| Crystal | Space group | Case | Method | Remark | ε(0) | measured |
|---|---|---|---|---|---|---|
| DySc(BO3)2 | C2 | - | DFT-r2SCAN | - | 14.5 | - |
| calcium azide | Fddd, orthorhombic | - | DFT-r2SCAN | - | 7.1 | - |
| β-bismuth arsenate | - | - | DFT-HSE06 | - | 38.2 | - |
| beryllium bromide | Ibam, orthorhombic | - | PBE+D3(BJ) | - | 4.1 | - |
| YScInN3 | P3m1 | +3% biaxial strain in the (0001) plane | DFT-PBE | - | 75.3 | - |
| antifluorite sodium telluride | - | under uniaxial strain of +0.8% in the [111] direction | DFT-PBE | - | 8.1 | - |
| Br$_{4}$CLu$_{2}$N$_{2}$ | C2/m, monoclinic | - | r2SCAN+D4 | - | 6.8 | - |
| half-Heusler LiMgP | F-43m | +1% uniaxial strain along [110], other dimensions held | DFT-PBEsol | - | 11.7 | - |
| elpasolite (dipotassium sodium hexafluoroaluminate) | - | (111) in-plane biaxial strain of -0.75% | DFT-PBEsol | - | 7.2 | - |
| Cs2HfF6 | P-3m1 | - | r2SCAN+rVV10 | - | 6.7 | - |
| CuPSe | Cmc2$_{1}$, orthorhombic | - | DFT-r2SCAN | - | 14.3 | - |
| pretulite (scandium phosphate) | - | - | DFT-r2SCAN | - | 11.0 | - |
| BInN$_{2}$ | P-4m2, tetragonal | (001) in-plane biaxial strain of -2% | DFT-PBEsol | doubtful | 17.1 | - |
| CdGaInSe$_{4}$ | I-4, tetragonal | - | r2SCAN+rVV10 | - | 10.2 | - |
| P$_{4}$PdS$_{5}$ | P4$_{2}$/mnm, tetragonal | - | r2SCAN+rVV10 | - | 8.0 | - |
| GeO$_{7}$Sc$_{2}$Si | Cm, monoclinic | - | DFT-r2SCAN | - | 10.7 | - |
| actinium oxybromide | P4/nmm, tetragonal | - | r2SCAN+D4 | - | 12.6 | - |
| Sr2ZrO4 | Pbca | - | DFT-r2SCAN | - | 25.7 | - |
| KLaTe$_{2}$ | R-3m, rhombohedral | - | r2SCAN+rVV10 | - | 11.6 | - |
| KNaO$_{4}$S | P3, trigonal | - | DFT-r2SCAN | - | 6.7 | - |
| K2TcH9 | P-62m | - | DFT-r2SCAN | - | 7.5 | - |
| potassium azide | R-3m, rhombohedral | - | DFT-PBEsol | - | 4.5 | KN3 (I4/mcm): static permittivity 6.9 |
| Zn2SSe | P-4m2 | -1.6% biaxial strain in the (001) plane | DFT-PBEsol | - | 9.5 | - |
| ScBrF2 | P4/mmm | - | DFT-r2SCAN | - | 13.6 | - |
| Cs2LiAlCl6 | Fm-3m | - | r2SCAN+rVV10 | - | 13.8 | - |
| cubic rubidium hexafluorosilicate | - | under uniaxial strain of +1% in the [001] direction, other dimensions fixed | DFT-r2SCAN | - | 4.8 | - |
| defect chalcopyrite cadmium gallium selenide | - | - | DFT-PBEsol | - | 11.0 | static permittivity 9.7 (in the basal plane) |
| ordered Sn$_{0.5}$Si$_{0.5}$O$_{2}$ | Cmmm, orthorhombic | - | DFT-PBE | - | 14.0 | - |
| CeO2 | P42/mnm | - | DFT-PBEsol | - | 25.7 | CeO2 (Fm-3m): static permittivity 21.2 |
| wurtzite gallium nitride | P6$_{3}$mc, hexagonal | (11-20) in-plane biaxial strain of -0.8% | DFT-PBEsol | - | 10.2 | unstrained GaN (P63mc): static permittivity 9 (300 K) |
| sodium tetrachloroberyllate | Pc, monoclinic | - | DFT-r2SCAN | - | 6.9 | - |
| antimony selenoiodide | Pnma, orthorhombic | - | r2SCAN+rVV10 | - | 49.6 | - |